Calculated properties

Ni5PdPt6 (Cmmm); r²SCAN; energy above the ground-state hull 17 meV/atom; energy of cohesion 5.23 eV/atom; Fermi-level density of states 0.89 per eV per atom; Sommerfeld parameter γ from the bare DOS at EF 25.2 mJ/(mol K²); ρ 16.11 g/cm^3; formation energy with SOC -0.102 eV/atom
MgGaF6 (Fm-3m); r²SCAN; energy above the ground-state hull 138 meV/atom; energy of cohesion 3.99 eV/atom; Fermi-level density of states 0.67 per eV per atom; Sommerfeld parameter γ from the bare DOS at EF 12.64 mJ/(mol K²); ρ 3.05 g/cm^3